[r2SCAN] Mg5Ag2Ga5 [C2/m]: DOS at EF = 0.30 per eV per atom
[r2SCAN] EuCo9Si2 [I41/amd]: Eu 5d projected DOS at the Fermi level (states/eV per Eu atom) = 0.42, Eu 4f projected DOS at the Fermi level (states/eV per Eu atom) = 1.34, Co 3d projected DOS at the Fermi level (states/eV per Co atom) = 0.79, Si 3p projected DOS at the Fermi level (states/eV per Si atom) = 0.36
[r2SCAN] RaGdB₁₂ [P4/mmm]: DOS at EF = 0.086 per eV per atom
[HSE06] interface between PtSi(110) and Si₀.₅Ge₀.₅(111) (remark: an idealized interface; the same calculation in r2SCAN failed its lab check): electron injection barrier at the contact = 0.99 eV, p-type Schottky barrier height = -0.07 eV
[r2SCAN] tetragonal PtS: lowest zone-center optical phonon frequency (negative if imaginary) = 108.1 cm^-1
[r2SCAN+rVV10] Mn₃Si₂Te₆ [P3̄1c]: me* (∥ ab) = 0.55 m₀, electron effective mass along the c axis = 2.4 m₀
[r2SCAN] BaCdS2 [Pnma]: max. principal κL (300 K, BTE, r2SCAN) = 1.65 W/(m·K), increase in κL from natural abundance to isotopically pure at 300 K in r2SCAN = 0.7 %
[r2SCAN] Cu₂ZnSnSe₃Te [Cm], +2.4% biaxial strain in the (001) plane, other dimensions held: lowest zone-center optical phonon frequency (negative if imaginary) = 59.97 cm^-1